Calculated properties

r2SCAN run on Ba2Pd4AgIn3 (P-4m2) finished: ħω_p = 4.13 eV, Fermi velocity vF (rms) = 5.67 ×10⁵ m/s, ρλ = 17.4 ×10⁻¹⁶ Ω m², min. plasma freq. = 3.12 eV, largest intraband plasma frequency = 4.56 eV, best-axis ρλ = 14.6 ×10⁻¹⁶ Ω m²
r²SCAN+rVV10 run on BaTeS3 (Pna21) finished: E_hull = 12 meV atom⁻¹, atomization energy per atom = 3.87 eV per atom, ρ = 4.21 g cm⁻³, E_form (SOC) = -1.071 eV per atom
vdW-DF-cx run on L21 MnFe₂Al, (110) surface, slab thickness = 7.9 Å (remark: not the ground state) finished: magnetic moment = 0.88 μB/atom
r2SCAN run on Rb₂CrTe₃O₁₂ (R3̄m) finished: mean atomic volume = 14.1 Å3/atom
r²SCAN+rVV10 shifted to the HSE06 gap run on CsNa₂InBr₆ (R3) finished: ordinary index no at 589 nm (E ⊥ c) = 1.83, real part of the refractive index for E ∥ c at 589 nm = 1.84
r²SCAN with HSE06 band edges run on Sc(TeO₃)F (Pnna), Te_Sc, Wyckoff 4d, x = 0.07, y = 0.25, z = 0.25 (remark: further charges may be stable) finished: (1+/1−) defect level above the top of the valence band = 2.80 eV, (1+/1−) defect level below the bottom of the conduction band = 1.79 eV
DD-r²SCANH with spin-orbit coupling run on chalcopyrite ZnSiP2 (I-42d) finished: computed band-gap energy = 2.06 eV; vs observed: band gap 2.13 eV (77 K, pseudodirect, possibly indirect or defect-related; E perpendicular to c, absorption)
PET-OMat-S (machine-learned potential) run on Ca₂PdNiZn (Imm2), (001) biaxial strain, ε = -1.5% finished: wavenumber of the lowest-lying optical phonon at the Brillouin zone centre (negative if imaginary) = 99.18 1/cm
r2SCAN run on SrY₂Au₂ (P4/mbm) finished: unscreened Drude ħω_p = 2.81 eV, unscreened plasma energy (minimum over polarisation directions) = 2.63 eV, lowest volume plasmon energy Ep = 3.52 eV, transparency bandwidth above the plasmon resonance = 0.00 eV, −ε1/ε2 at 633 nm = 0.67, solar absorptance αs (opaque) = 39 %
r²SCAN+rVV10 run on CoTi₄Te₈ (C2/m) finished: main component Vzz of the EFG tensor at Co = 1.03 ×10²¹ V/m², electric field gradient asymmetry η at the cobalt nucleus = 0.35, Co quadrupolar coupling constant CQ (absolute value) = 10.4 MHz, Co NQR frequency ν_NQR (highest line) = 2.21 MHz
r²SCAN and HSE06 run on Ba₂Cu(AsO₄)₂ (C2/m) finished: ε_inf = 2.81, ionic contribution to the dielectric constant = 4.14, refractive index (RI) = 1.68, birefringence Δn = 0.071, reflectance in the transparent region below the gap = 0.064, electronic polarizability αe = 20.1 Å³ per formula unit
r2SCAN run on spinel ZnSc₂S₄ finished: main component Vzz of the EFG tensor at Zn = 0.00 ×10²¹ V/m², main component Vzz of the EFG tensor at Sc = 0.68 ×10²¹ V/m², electric field gradient asymmetry η at the scandium nucleus = 0.00, Sc quadrupolar coupling constant CQ (absolute value) = 3.62 MHz, Sc NQR frequency ν_NQR (highest line) = 0.775 MHz, main component Vzz of the EFG tensor at S = 5.50 ×10²¹ V/m²
r2SCAN run on Li₄YOsO₆ (C2) finished: largest sphere-integrated spin magnetic moment = 1.38 μB
PBEsol run on Fe₈In (I4/mmm) finished: stiffness matrix element C13 = 121.5 GPa, stiffness matrix element C33 = 217.7 GPa, stiffness matrix element C44 = 115.9 GPa, highest spin moment of any atom = 2.391 μB, ν (Hill average) = 0.284, polycrystalline P-wave velocity = 5.529 km/s
r2SCAN run on LaTl2Sn (P4/mmm) finished: ħω_p = 6.21 eV, Fermi velocity vF (rms) = 8.58 ×10⁵ m/s, ρλ = 12.0 ×10⁻¹⁶ Ω m², min. plasma freq. = 6.00 eV, largest intraband plasma frequency = 6.62 eV, best-axis ρλ = 10.8 ×10⁻¹⁶ Ω m²
r2SCAN run on Co₃Pt₅ (Cmmm), (010) surface, top layer CoPt₃, then Co₂Pt₂ finished: E_vac − EF = 5.20 eV